Crystal	Symmetry	Theory	Result
Ta3W4	I4/mmm	PET-MAD-S 1.6 (machine-learned potential)	unit cell volume 234.7 Å³; number of atoms in the cell 14; volume per atom 16.76 Å³
La2NS	P63/mmc	r²SCAN	unit cell volume 176.4 Å³; number of formula units Z 2
MgCdBe2Te4	P3m1	GGA-PBEsol	unit cell volume 220.8 Å³; number of formula units Z 1
Cs₃VF₆	I4/m	r²SCAN+rVV10	unit cell volume 408.8 Å³; number of formula units Z 2
Zn₂SeTe	R3m	PBE+D3	unit cell volume (hexagonal axes) 305.8 Å³; number of atoms in the cell 12
Mn₃Ni	I4/mmm	revTPSS	unit cell volume 88.08 Å³; number of atoms in the cell 8; volume per atom 11.01 Å³
MgHg₃S₂Se₂	R3m	GGA-PBEsol	unit cell volume (hexagonal axes) 634.9 Å³; number of formula units Z 3
Ra₂YSbO₆	Fm-3m	GGA-PBEsol	unit cell volume (40 atoms) 609.7 Å³
BaMnS₃	P6₃/mmc	GGA-PBE	unit cell volume 224.5 Å³; number of atoms in the cell 10
rock-salt lanthanum mononitride	Fm-3m	GGA-PBE	unit cell volume (8 atoms) 149.8 Å³
Ta₄NbCN₄	P3m1	MACE-MPA-0 (machine-learned potential)	unit cell volume (Z = 1) 110.0 Å³; volume per atom 11.00 Å³
RbCu₂TaS₄	C2/m	r²SCAN	unit cell volume 345.3 Å³; number of atoms in the cell 16; volume per atom 21.58 Å³